Computed values

Mg2Pb2STe2Se (space group Amm2, orthorhombic) by GGA-PBEsol -> cell volume 456.3 Å³, number of formula units Z 2, volume per atom 28.52 Å³
LiNaMoS4 (space group I-4) by GGA-PBEsol -> volume of the unit cell 394.1 Å³, number of formula units Z 2, volume per atom 28.15 Å³
Zn8PdPt (space group P4/m) by r2SCAN+SOC -> conventional cell volume 139.2 Å³, number of formula units Z 1
PrFe3B4O12 (space group R32, rhombohedral) by r2SCAN+U -> unit-cell volume (hexagonal axes) 615.0 Å³, number of atoms in the cell 60, volume per atom 10.25 Å³
Cu2InAlO4 (space group C2/m) by PBEsol+U -> cell volume V (16 atoms) 187.5 Å³
strontium palladium titanium oxide (Sr16PdTi7O32) (space group P4/mmm, tetragonal) by r2SCANh -> unit-cell volume 755.4 Å³, number of formula units Z 1
yttrium palladium arsenide (YPdAs) (space group P63mc, hexagonal) by optB88-vdW -> volume of the unit cell (6 atoms) 121.5 Å³
C7H8O2Te (space group P-1) by rVV10 -> unit cell volume 380.6 Å³, number of atoms in the cell 36, volume per atom 10.57 Å³
tungsten chromium molybdenum oxide (W2CrMoO12) (space group Imm2, orthorhombic) by GGA-PBEsol -> volume of the unit cell 436.5 Å³, number of formula units Z 2
β-Sn (space group I41/amd, tetragonal) by r²SCAN -> unit cell volume 110.4 Å³, number of atoms in the cell 4
W2FePd intermetallic (space group Pmm2, orthorhombic) by r²SCAN -> cell volume V 58.12 Å³, number of atoms in the cell 4
La3RhPt2In3 intermetallic (space group P-62m, hexagonal) by r²SCAN -> cell volume V 214.4 Å³, number of atoms in the cell 9, volume per atom 23.82 Å³
nickel selenide (NiSe) (space group Fm-3m, cubic) by PET-OMAD-S (machine-learned potential) -> unit cell volume (8 atoms) 117.4 Å³
MnSbS2Br (space group C2/m, monoclinic) by r²SCAN -> unit cell volume (20 atoms) 470.8 Å³, volume per atom 23.54 Å³
rubidium potassium gold chloride (Rb2KAu2Cl) (space group P-3m1, trigonal) by r²SCAN -> unit cell volume 191.2 Å³, number of formula units Z 1
EuRhGa3 intermetallic (space group Cmcm, orthorhombic) by r²SCAN -> conventional cell volume 381.8 Å³, number of atoms in the cell 20
CrCo4 (space group I4/m) by r²SCAN (remark: doubtful) -> cell volume 111.7 Å³, number of atoms in the cell 10, volume per atom 11.17 Å³
Pb2STe (space group R-3m, rhombohedral) by PET-MAD-S 1.6 (machine-learned potential) -> unit cell volume (hexagonal axes) 369.3 Å³, number of formula units Z 3, volume per atom 30.77 Å³
manganese selenide (MnSe) (space group Fm-3m, cubic) by LDA -> cell volume (8 atoms) 133.0 Å³
Si5Ge4Sn (space group Imm2) by r²SCAN -> cell volume 448.5 Å³, number of atoms in the cell 20, volume per atom 22.43 Å³
NbW2Mo8 intermetallic (space group C2/m, monoclinic) by r²SCAN -> cell volume (22 atoms) 349.1 Å³, volume per atom 15.87 Å³
GdGa3O6 (space group Cm) by MACE-MPA-0 (machine-learned potential) -> unit cell volume 251.5 Å³, number of atoms in the cell 20, volume per atom 12.58 Å³
ZrHf2TiO8 (space group C222) by GGA-PBE -> cell volume 327.5 Å³, number of atoms in the cell 24
barium bismuth indium sulfide (Ba2BiInS5) (space group Cmc21, orthorhombic) by B3LYP -> cell volume (Z = 4) 1054 Å³
Rh3Al intermetallic (space group P63/mmc, hexagonal) by GGA-PBEsol -> volume of the conventional unit cell 108.1 Å³, number of atoms in the cell 8
magnesium zinc gallium oxide (MgZnGa4O8) (space group F-43m, cubic) by PET-OMat-S (machine-learned potential) -> unit-cell volume 606.1 Å³, number of formula units Z 4
SbRuF6 (space group R-3, rhombohedral) by GGA-PBEsol -> volume of the conventional unit cell (hexagonal axes, Z = 3) 362.0 Å³
ordered InP0.8Sb0.2 (space group Cm, monoclinic) by HSEsol -> unit cell volume 531.7 Å³, number of atoms in the cell 20
K2Sb4S7 (space group C2/c, monoclinic) by r²SCAN -> cell volume (52 atoms) 1460 Å³
Li3Mn2O5 (space group C2/m) by r2SCAN+U -> cell volume (40 atoms) 345.2 Å³
La4BBrCl4 (space group C2/m, monoclinic) by GGA-PBEsol -> cell volume (Z = 2) 596.6 Å³
indium gold antimonide (InAu2Sb) (space group Pmma, orthorhombic) by r²SCAN -> cell volume V (Z = 2) 184.1 Å³